Calculated properties

crystal & space group & theory & elastic tensor component C$_{11}$ [GPa] & elastic tensor component C$_{12}$ [GPa] & elastic tensor component C$_{13}$ [GPa] & elastic tensor component C$_{22}$ [GPa] & elastic tensor component C$_{23}$ [GPa] & elastic tensor component C$_{33}$ [GPa] \\
\hline
Na$_4$Ni(P$_2$O$_7$)F$_2$ & Imma & r2SCAN+U & 111 & 27.8 & 35.7 & 98.1 & 37.4 & 114 \\